Calculated properties

ScSb3Te6 [R-3m], N on Te's site | a hydrogen-like model (on r2SCAN+rVV10's band mass) (remark: a hydrogen-like estimate) | EA − E_VBM of the defect (HSE06): 0.00 eV | HSE06 depth of the defect's deepest level from the nearer band edge: 0.00 eV